DFT results

Within DFT-r2SCAN, PbLi2GeS3Se (space group #8) (-2% biaxial strain in the (010) plane) is found to have a mean electronic relative permittivity of 7.105 and a long-wavelength refractive index (mean over directions) of 2.666.